Simulation summary

Al<sub>3</sub>Co<sub>4</sub>Si [P4/mmm, #123] was studied in PBEsol+DMFT, where its electronic specific heat coefficient equals 23.096 mJ/(mol K²).